First-principles data

DFT-r2SCAN gives BaNb8O14 (Pbam) a u_rms(Ba) along a at 298 K of 0.074 Å, an rms displacement of Ba along the b axis at 298 K of 0.078 Å, an rms thermal displacement of Ba atoms parallel to c at 298 K of 0.082 Å, a u_rms(Nb) along a at 298 K of 0.055 Å, an rms displacement of Nb along the b axis at 298 K of 0.052 Å and an rms thermal displacement of Nb atoms parallel to c at 298 K of 0.051 Å.
vdW-DF3-opt2 gives La2ZrS5 (Pnma) an E_f of -2.1 eV atom⁻¹.